YRh3Si2 (Imma) by r²SCAN with spin–orbit coupling (remark: The undoped crystal's own electrons and holes change the coefficient by 10 μV/K or more up to 10²¹ per cm³ at 300 K, up to 10²¹ at 600 K and up to 10²¹ at 900 K, and the second set's often at heavier doping and lower temperature too. Those values hang on the overlap, and on giving electrons and holes the same relaxation time) -> intrinsic a-axis conductivity normalised by the relaxation time τ at 300 K 300 ×10¹⁸ per Ω m s, intrinsic a-axis conductivity normalised by the relaxation time τ at 600 K 300 ×10¹⁸ per Ω m s, intrinsic a-axis conductivity normalised by the relaxation time τ at 900 K 310 ×10¹⁸ per Ω m s, intrinsic σ/τ along b at 300 K 74 ×10¹⁸ per Ω m s, intrinsic σ/τ along b at 600 K 73 ×10¹⁸ per Ω m s, intrinsic σ/τ along b at 900 K 74 ×10¹⁸ per Ω m s
KZn2F5 (Immm) by PBEsol -> atomic volume 11.9 Å3/atom